Calculated properties

## amorphous B46N46H8 (density 2.595 g/cm³)
r²SCAN+rVV10 results
remark: a learned potential made the glass
phonon entropy at 300 K: 0.729 k_B per atom
phonon zero-point energy: 159 meV per atom